When Sc6C2Sb3 in I4/mmm, #139 is calculated with DFT-r2SCAN, the unscreened free-electron (Drude) plasma energy is 1.78 eV, the smallest principal value of unscreened ħω_p is 0.77 eV, the lowest plasmon energy ħω_pl is 15.90 eV, the total solar absorptance of an opaque surface is 60 %, the T_lum (film thickness 10 nm) is 33 % and the spectral extent of optical hyperbolicity is 0.00 eV.
We ran DFT-PBEsol on Ru incorporated on the Zn sublattice (Ru_Zn) (site 2 of 2) in 4H-zinc sulfide (1-in-16 replacement) and found that its total spin moment ms of the cell is 2 μ_B and its largest on-site spin moment is 1.094 μ_B.
We ran DFT-r2SCAN on Ga4Sb2O9 in Pbam, #55 and found that its shear modulus of elasticity is 59 GPa and its elastic modulus (E) is 150 GPa.
When ZnBiO2F in P21/m, #11 is calculated with r2SCAN+rVV10, the splitting of the top two valence bands is 0.00 eV.
We ran rVV10 on Ru4S3OCl4 in P3m1, #156 (remark: without LO-TO splitting) and found that its maximum zone-center phonon frequency (no LO-TO splitting) is 451 cm^-1.
When zinc selenite (ZnSeO3) in C2/m, #12 is calculated with DFT-HSE06, the computed band gap Eg is 4.48 eV.
When C12H17BO4S in P-1, #2 is calculated with r2SCAN+rVV10, the principal component of the electric field gradient at the boron site is 2.70 ×10²¹ V/m², the EFG asymmetry parameter η at the B site is 0.47, the absolute value of the nuclear quadrupole coupling constant of boron is 2.65 MHz, the max. NQR freq. (B) is 1.37 MHz, the principal component of the electric field gradient at the sulfur site is 16.7 ×10²¹ V/m² and the EFG asymmetry parameter η at the S site is 0.67.
When MgLi2SiSe4 in I-4, #82 is calculated with DFT-r2SCAN, the volume per atom is 23.8 Å³ per atom.